Calculated properties

Ni₂PtCo₃Fe₂ (Cmmm) by AM05+SOC (remark: another spin order may be lower) => total magnetic moment 12.12 μB per formula unit